Simulation summary

Q: What does r2SCAN, against HSE06's band edges give for Zn at an interstitial site (Znᵢ) in monoclinic ordered BeSnAs₀.₅P₁.₅ [C2]?
A: The defect's donor level, below the conduction-band bottom is 0.44 eV and the defect's deepest level, from the nearer band edge is 0.58 eV.